r2SCAN run on Na4Y3InO8 (R-3m) finished: electric field gradient V_zz at Y = 7.14 ×10²¹ V/m², asymmetry parameter η of the Y EFG tensor = 0.05, electric field gradient V_zz at In = 3.91 ×10²¹ V/m², asymmetry parameter η of the In EFG tensor = 0.00, modulus of the indium nuclear quadrupole coupling e²Qq/h = 72.9 MHz, highest zero-field quadrupole resonance frequency of the In nuclei = 12.2 MHz